Simulation summary

## YScGa [P4/nmm], (100) surface, 12.7 Å film
r²SCAN results
work function: 2.97 eV

## antiperovskite InSc3C, (100) facet, outermost layer ScIn, subsurface Sc2C
r²SCAN results
work function: 3.53 eV

## tetragonal ThGeTe [I4/mmm], (001) facet
r2SCAN+rVV10 results
work function: 4.94 eV

## hexagonal In3PdCa3Ge2 [P-62m], (10-10) facet, d_slab = 6.3 Å
GAM results
work function: 3.36 eV